DFT results

Task: estimate the r2SCAN result for aluminum diboride (P6/mmm).
Answer: rms electron velocity at the Fermi level 15.27 10⁵ m/s, ω_p,a 8.41 eV, b-axis plasma frequency 8.41 eV and unscreened plasma frequency along c 10.52 eV